Simulation summary

* U2Co2In (P4/mbm): DFT-r2SCAN unit cell volume 187.4 Å³, number of formula units Z 2
* Cs2MoOBr5 (I4mm): DFT-r2SCAN cell volume V 625.1 Å³, number of atoms in the cell 18
* C16H14 (C2/c): r²SCAN+rVV10 volume of the unit cell 951.6 Å³, number of atoms in the cell 120, volume per atom 7.930 Å³
* Y2O2(SO4) (C2/c): DFT-r2SCAN unit cell volume 423.7 Å³, number of formula units Z 4
* BiMg2VO6 (Pnma): DFT-r2SCAN cell volume 526.4 Å³, number of formula units Z 4
* Ba3B2Hf3O12 (P-62m): DFT-r2SCAN unit cell volume (Z = 1) 285.3 Å³
* Mg(H2PO4)2·2H2O (P21/c): r²SCAN+rVV10 unit cell volume 366.2 Å³, number of atoms in the cell 42, volume per atom 8.720 Å³
* Ba6ZrO8 (Fm-3m): DFT (LDA) unit cell volume 1198 Å³, number of atoms in the cell 60
* Ge2Sb2Se2Te3 (Cm): MACE-MPA-0 (machine-learned potential) unit cell volume 545.5 Å³, number of atoms in the cell 18, volume per atom 30.31 Å³
* RbTeO2F (Cm): DFT-r2SCAN unit cell volume 197.4 Å³, number of formula units Z 2
* Cu2GeHfO4 (P-3m1): MACE-MPA-0 (machine-learned potential) volume of the conventional unit cell 105.5 Å³, number of atoms in the cell 8
* Mg3TiCo3Rh (I212121): MACE-MPA-0 (machine-learned potential) unit cell volume (32 atoms) 449.0 Å³, volume per atom 14.03 Å³
* MnPtAu6 (C2/m): DFT-r2SCAN unit cell volume (Z = 2) 270.7 Å³
* La2RhAuCd4 (Amm2): DFT-r2SCAN unit-cell volume 378.1 Å³, number of atoms in the cell 16
* TlAl(CO3)2 (R-3): DFT-r2SCAN cell volume V (hexagonal axes, Z = 3) 364.2 Å³
* Zr2Si (I4/mcm): TM unit-cell volume 229.2 Å³, number of formula units Z 4, volume per atom 19.10 Å³
* V15CuC8 (Cm): DFT-r2SCAN volume of the unit cell (Z = 2) 516.0 Å³
* ZrVN2 (P4/mmm): MACE-MPA-0 (machine-learned potential) cell volume V 43.03 Å³, number of atoms in the cell 4
* RuPtGeSi (P4mm): DFT-PBE volume of the conventional unit cell (4 atoms) 58.33 Å³
* half-Heusler ScAuPb: DFT-r2SCAN unit cell volume (Z = 4) 284.4 Å³, volume per atom 23.70 Å³
* Li2AgGe (R-3m): DFT-r2SCAN unit cell volume (hexagonal axes) 730.1 Å³, number of formula units Z 12
* In32GaBi31O (Pm): r²SCAN+rVV10 volume of the unit cell (65 atoms) 1960 Å³, volume per atom 30.16 Å³
* Sc3InO6 (Ibca): DFT-r2SCAN cell volume (Z = 8) 977.6 Å³, volume per atom 12.22 Å³
* Cs2Ni4Se3S (Amm2): DFT-PBEsol volume of the unit cell 421.6 Å³, number of formula units Z 2